monoclinic CsTlTe3 (P2_1/c, No. 14)
functional: r2SCAN+rVV10
volume per atom: 42 Å3/atom

tetragonal ordered Mg0.5Zn0.5O (P-4m2, No. 115), +0.75% biaxial strain parallel to (001)
functional: PET-OMat-S (machine-learned potential)
volume per atom: 12 Å3/atom

beta-Sn
functional: DFT-r2SCAN
N(E) within ~0.2 eV of EF: 0.448 states/eV per atom
mean carrier speed at the Fermi energy: 13.26 10⁵ m/s

GaP
functional: DFT-r2SCAN
hole effective mass (harmonic mean over directions): 0.225 m0
expt.: hole mass 0.6 m_e (weighted average)

Heusler Pd2MnGe (Fm-3m)
functional: DFT-r2SCAN
E_form: -0.4 eV/atom

hexagonal ScCo3B2 (P6/mmm, No. 191)
functional: r2SCAN, for the best-conducting or the mean polarisation
remark: above a zero of ε1 at 2.70 eV that is too damped to count
lowest plasmon energy (best-conducting or mean polarization): 16.04 eV

rhombohedral YScSb2 (R-3m, No. 166)
functional: DFT-r2SCAN
phonon-limited resistivity at room temperature along the most conductive direction (r2SCAN): 19.40 μΩ cm
ratio of the largest to the smallest principal resistivity calculated with r2SCAN: 1.02
Ziman resistivity ρe-ph at T = 77 K (r²SCAN): 2.87 μΩ cm
r2SCAN relative temperature coefficient of the electron-phonon resistivity, d(ln ρ)/dT, at room temperature: 0.36 % per K
electron transport lifetime τtr at room temperature (Drude model, r2SCAN): 42.7 fs
intraband plasma energy at the r2SCAN level: 2.42 eV

orthorhombic Ta3B8 (Fmmm, No. 69)
functional: DFT-r2SCAN
E_form: -0.6 eV/atom

Zr2Co (I4/mcm)
functional: DFT-PBE
density: 7.25 g/cm^3
E_compound − E_competing phases: -9 meV per atom
cohesive energy per atom: 6.07 eV/atom
density of states at the Fermi level: 1.34 per eV per atom

tetragonal CaBiWO4(AsO4) (I-4, No. 82)
functional: DFT-HSE06
computed energy gap: 4.2 eV

trigonal ZrAl4C4 (P-3m1, No. 164)
functional: DFT-r2SCAN
net spin moment: 0.0 μB per atom

tetragonal CoAgZn2 (P4/mmm, No. 123), +1% biaxial strain parallel to (001)
functional: DFT-PBE
lowest zone-center optical phonon frequency (negative if imaginary): 94.03 cm-1

trigonal Hf2CO (P-3m1, No. 164), using the Hf2CN cell parameters
functional: DFT-PBEsol
ρab (phonon-limited, 300 K): 55.81 μΩ cm
c-axis electron-phonon resistivity at room temperature: 25.01 μΩ cm
EPC constant λ: 0.490
electronic mean free path ℓ at room temperature: 6.201 nm

rock-salt LaP, pressure: 8 GPa
functional: MACE-MPA-0 (machine-learned potential)
remark: without LO-TO splitting
ω_max(Γ): 214 cm-1

Ta (Im-3m), (110) surface, 7.0 Å film
functional: DFT-PBEsol
remark: doubtful: it includes the strain energy of another functional's geometry
E_surf: 2.6 J/m²
expt.: Ta (Im-3m): mean surface energy 2.5 J/m² (solid at melting point)

trigonal AgCuSn2 (P-3m1, No. 164)
functional: revPBE
lowest zone-center optical phonon frequency (negative if imaginary): 89.40 cm-1